Simulation summary

r²SCAN run on Ru5Ga6 [Immm] finished: volume of the conventional unit cell = 316.1 Å³, number of formula units Z = 2, volume per atom = 14.37 Å³
PBEsol run on HfTi2VN4 [Cm] finished: volume of the conventional unit cell = 154.3 Å³, number of atoms in the cell = 16
SevenNet-0 (machine-learned potential) run on Ba2BiSbS6 [C2/m] finished: volume of the conventional unit cell = 551.7 Å³, number of formula units Z = 2, volume per atom = 27.58 Å³
PET-MAD-S 1.6 (machine-learned potential) run on ZrTaC2 [Pmm2] finished: volume of the conventional unit cell (Z = 1) = 49.92 Å³
LDA run on SiS2-type beryllium chloride finished: volume of the conventional unit cell = 242.4 Å³, number of formula units Z = 4
revPBE+D3 run on NaVSi2O6 [C2/c] finished: volume of the conventional unit cell = 426.4 Å³, number of atoms in the cell = 40
r²SCAN run on YRu2Si2 [I4/mmm] finished: volume of the conventional unit cell (Z = 2) = 165.5 Å³
PBEsol run on Bi4Al3GaO12 [P2] finished: volume of the conventional unit cell = 267.7 Å³, number of formula units Z = 1
rVV10 run on KPN2 [Fd-3m] finished: volume of the conventional unit cell (32 atoms) = 419.2 Å³
GFN1-xTB (tight binding) run on Pb3Bi2Te6 [R-3m] finished: volume of the conventional unit cell (hexagonal axes, Z = 3) = 1000 Å³, volume per atom = 30.31 Å³
r²SCAN run on Ba2ZnTeO6 [Fm-3m] finished: volume of the conventional unit cell = 540.8 Å³, number of formula units Z = 4
r²SCAN run on BaSrMgB2S6 [Cm] finished: volume of the conventional unit cell = 482.4 Å³, number of atoms in the cell = 22, volume per atom = 21.93 Å³
PBE run on Ge3S2Se [I4/mmm] finished: volume of the conventional unit cell = 252.0 Å³, number of atoms in the cell = 12, volume per atom = 21.00 Å³
r²SCAN run on Rh5Pd4 [I4/mmm] finished: volume of the conventional unit cell = 257.6 Å³, number of atoms in the cell = 18
PBE run on ordered Ge0.125Si0.875 [P-4m2] finished: volume of the conventional unit cell = 166.3 Å³, number of atoms in the cell = 8
HSE06 run on PdCo2Sn4 [C2/m] finished: volume of the conventional unit cell = 255.9 Å³, number of atoms in the cell = 14
r²SCAN run on Mn2PtAl [I4/mmm] finished: volume of the conventional unit cell (Z = 2) = 117.8 Å³
PBEsol run on RuNi4Al5 [P4/m] finished: volume of the conventional unit cell = 120.6 Å³, number of formula units Z = 1
HSE12s run on YTiCu6 [Pmm2] finished: volume of the conventional unit cell = 119.1 Å³, number of formula units Z = 1
r²SCAN+rVV10 run on sulvanite-type copper vanadium selenide finished: volume of the conventional unit cell = 169.4 Å³, number of formula units Z = 1, volume per atom = 21.17 Å³
HSE06 run on Ag2SbGaTe4 [C2] finished: volume of the conventional unit cell = 546.3 Å³, number of formula units Z = 2
rVV10 run on 3R-tantalum diselenide finished: volume of the conventional unit cell (hexagonal axes, Z = 3) = 205.7 Å³
optB86b-vdW run on Lu2I2Cl [C2/m] finished: volume of the conventional unit cell = 648.4 Å³, number of atoms in the cell = 20
PBE run on In4P2AsSb [C2] finished: volume of the conventional unit cell = 946.0 Å³, number of atoms in the cell = 32
r²SCAN run on CaSn2 [Cmcm] finished: volume of the conventional unit cell (12 atoms) = 331.7 Å³
r²SCAN run on LaIr5 [P6/mmm] finished: volume of the conventional unit cell = 106.7 Å³, number of formula units Z = 1, volume per atom = 17.79 Å³
PBEsol run on Ti5SiO12 [P1] finished: volume of the conventional unit cell (Z = 1) = 318.4 Å³, volume per atom = 17.69 Å³
r²SCAN run on tetrataenite (FeNi) finished: volume of the conventional unit cell = 22.26 Å³, number of formula units Z = 1
r²SCAN run on Y2PtSn [Fm-3m] finished: volume of the conventional unit cell = 383.5 Å³, number of atoms in the cell = 16, volume per atom = 23.97 Å³
PBEsol run on CuSbN2 [I-42d] finished: volume of the conventional unit cell (16 atoms) = 211.0 Å³
revPBE run on Ta2NbP3 [P-6] finished: volume of the conventional unit cell (Z = 1) = 109.7 Å³, volume per atom = 18.29 Å³
HSE06 run on HfZrTaCu [I4/mmm] finished: volume of the conventional unit cell (16 atoms) = 303.4 Å³